First-principles data

Within DFT (r2SCAN), CsH2F3 (P212121) is found to have a Fröhlich α (electrons) of 5.60 and an effective longitudinal optical phonon frequency of 37 meV.
Be1 Cd3 O4 (Pmn21, no. 31) was studied in DFT (r2SCAN), where its Fröhlich α (electrons) equals 0.712, its polaron binding energy for electrons equals 44 meV, its m*_pol (electron) equals 0.22 m₀, its Fröhlich polaron coupling constant for holes equals 1.91, its hole polaron binding energy equals 121 meV and its effective longitudinal optical phonon frequency equals 62 meV.
Within r2SCAN+rVV10 and r2SCAN, S2 Sb2 Se1 (R-3m, no. 166) is found to have a Fröhlich α (electrons) of 0.662, a polaron binding energy for electrons of 15 meV, a m*_pol (electron) of 0.24 m₀ and an effective longitudinal optical phonon frequency of 25 meV.
ordered Ba0.25Sr0.75Te (Pm-3m, no. 221) was studied in r2SCAN+rVV10 and r2SCAN, where its Fröhlich α (electrons) equals 1.57, its polaron binding energy for electrons equals 31 meV, its m*_pol (electron) equals 0.51 m₀, its Fröhlich polaron coupling constant for holes equals 1.84, its hole polaron binding energy equals 36 meV and its hole effective mass including the polaron correction equals 0.87 m₀.
thorium tritelluride (P21/m, no. 11) was studied in r2SCAN+rVV10 and r2SCAN, where its Fröhlich α (electrons) equals 0.664, its polaron binding energy for electrons equals 11 meV, its m*_pol (electron) equals 0.39 m₀, its Fröhlich polaron coupling constant for holes equals 0.732, its hole polaron binding energy equals 12 meV and its hole effective mass including the polaron correction equals 0.88 m₀.
cadmium pyrophosphate (P-1, no. 2) was studied in DFT (r2SCAN), where its Fröhlich α (electrons) equals 2.50, its polaron binding energy for electrons equals 129 meV, its m*_pol (electron) equals 0.72 m₀, its Fröhlich polaron coupling constant for holes equals 7.03 and its effective longitudinal optical phonon frequency equals 50 meV.
Li8 Nb2 O9 (P-1, no. 2) was studied in DFT (r2SCAN), where its Fröhlich α (electrons) equals 4.43, its polaron binding energy for electrons equals 393 meV and its effective longitudinal optical phonon frequency equals 82 meV.
Within DFT (r2SCAN), As1 F1 O4 Sn1 (Pnma, no. 62) is found to have a Fröhlich α (electrons) of 1.87, a polaron binding energy for electrons of 113 meV, a m*_pol (electron) of 0.54 m₀, a Fröhlich polaron coupling constant for holes of 5.26, a hole polaron binding energy of 334 meV and an effective longitudinal optical phonon frequency of 59 meV.
Ca2ZnN2 (I4/mmm) was studied in DFT (r2SCAN), where its Fröhlich α (electrons) equals 2.00, its polaron binding energy for electrons equals 120 meV, its Fröhlich polaron coupling constant for holes equals 1.65, its hole polaron binding energy equals 98 meV and its hole effective mass including the polaron correction equals 1.5 m₀.
Within DFT (r2SCAN), Sr2SnS3F2 (Pnma) is found to have a Fröhlich α (electrons) of 2.45, a polaron binding energy for electrons of 90 meV, a m*_pol (electron) of 1.2 m₀ and an effective longitudinal optical phonon frequency of 36 meV.
Within DFT (r2SCAN), orthorhombic aluminum molybdate is found to have a Fröhlich α (electrons) of 8.00, a Fröhlich polaron coupling constant for holes of 4.81, a hole polaron binding energy of 419 meV and an effective longitudinal optical phonon frequency of 81 meV.
Lu1 O24 Y15 (C2, no. 5) was studied in DFT (r2SCAN), where its Fröhlich α (electrons) equals 1.92, its polaron binding energy for electrons equals 143 meV, its m*_pol (electron) equals 0.80 m₀ and its effective longitudinal optical phonon frequency equals 73 meV.